Calculations on O_i in CsNaTiO3 in No. 63 with r2SCAN with HSE06 band edges yield a ZPL (h⁺ capture at q = -1) of 2.89 eV, a Franck-Condon shift d_FC for capture of a hole by a center of charge -1 of 1.98 eV, a PL band maximum ħω_max for radiative capture of a VBM hole in charge state -1 of 0.90 eV and an emission linewidth at 300 K for hole capture by the -1 charge state of 0.82 eV.